DFT results

With r²SCAN, we obtain for Ga3PtMg3Ge2 (space group P-62m) a volume of the conventional unit cell of 158.4 Å³, a number of atoms in the cell of 9 and a volume per atom of 17.60 Å³.

Calculations on GaCu3 (space group Fm-3m) with r²SCAN yield a volume of the conventional unit cell (16 atoms) of 194.4 Å³ and a volume per atom of 12.15 Å³.

With PET-OMat-S (machine-learned potential), we obtain for PuSbTe (space group P4/nmm) a unit cell volume (Z = 2) of 170.4 Å³ and a volume per atom of 28.39 Å³.

With MACE-MPA-0 (machine-learned potential), we obtain for Nb2CSn MAX phase (space group P63/mmc) a unit-cell volume (Z = 2) of 128.6 Å³.